DFT results

vacancy-ordered double perovskite Cs2SnBr6 (space group Fm-3m) was studied in r2SCAN+rVV10 shifted to the HSE06 gap, where its refractive index extrapolated to infinite wavelength equals 1.89, its high-frequency dielectric constant equals 3.58, its real refractive index (589 nm) equals 1.96, its direct absorption onset at α = 1 μm⁻¹ equals 2.77 eV, its calculated absorption onset relative to the band gap equals 0.41 eV and its direct absorption onset at α = 10 μm⁻¹ equals 3.68 eV.